Simulation summary

## double perovskite LiLa$_2$RuO$_6$, -2% [100] uniaxial strain
DFT (r2SCAN) results
longest distance from Ru to its first shell of neighbours: 1.959 Å
mean transverse strain: 0.772 %